Computed values

Ag2SnTe2S (Cmc21), F on Te's site, in the growth that favours it most
functional: r²SCAN+rVV10 with HSE06 band edges
formation energy with Fermi level in mid gap: 1.10 eV

Hg$_{2}$MgTe$_{5}$Zn$_{2}$ (Imm2, orthorhombic)
functional: SevenNet-0+D3(BJ) (machine-learned potential)
lowest optical phonon at the zone centre (negative if imaginary): 11.30 cm⁻¹

CdSb$_{2}$Si (I$\bar{4}$2d, tetragonal), Si$_{i}$, under the most favorable growth conditions for the defect
functional: r²SCAN+rVV10 with HSE06 band edges
formation energy with Fermi level in mid gap: 2.77 eV

KInS2 (C2/c)
functional: r²SCAN+rVV10
hydrostatic bulk modulus: 28.2 GPa

Mn$_{3}$S$_{8}$Te (R$\bar{3}$m, rhombohedral)
functional: r²SCAN+rVV10
field gradient Vzz (Mn): -0.94 ×10²¹ V/m²
field gradient's asymmetry (Mn): 0.21
quadrupole coupling size (Mn): 7.46 MHz
highest NQR line (Mn): 2.22 MHz
field gradient Vzz (Te): -0.28 ×10²¹ V/m²
field gradient's asymmetry (Te): 0.02

Co$_{2}$Zn$_{9}$Zr$_{3}$ (Immm, orthorhombic)
functional: DFT-r2SCAN
states at the Fermi level: 0.49 per eV per atom

TiP2O7 (Pa-3)
functional: r²SCAN shifted to the HSE06 gap
refractive index at long wavelengths: 1.76
electronic permittivity: 3.11
refractive index at 589 nm: 1.81
Abbe number: 22
onset of direct absorption at 1 per μm: 4.71 eV
computed onset above band gap: 0.15 eV

NiPtRh$_{2}$ (P4mm, tetragonal)
functional: DFT-r2SCAN
sizes of spin moments (with spin-orbit coupling, Ni): 0.82 μB
sizes of spin moments (with spin-orbit coupling, Rh): 0.30 μB
sizes of spin moments (with spin-orbit coupling, Pt): 0.23 μB